{"compound": "LaCu₂Zn₂", "space_group": "I4/mmm", "system": "point defect Cuᵢ⁰, 25-atom supercell", "method": "r²SCAN", "largest displacement magnitude among host-lattice atoms [angstrom]": 0.858}
{"compound": "In₇GaAs₅Sb₃", "space_group": "R3m", "system": "point defect Asᵢ⁰, 48-atom supercell", "method": "r²SCAN", "largest displacement magnitude among host-lattice atoms [angstrom]": 1.843}
{"compound": "Hf₂ZrNbN₄", "space_group": "I4̄m2", "system": "point defect Nᵢ⁰, 32-atom supercell", "method": "r²SCAN", "largest displacement magnitude among host-lattice atoms [angstrom]": 0.736}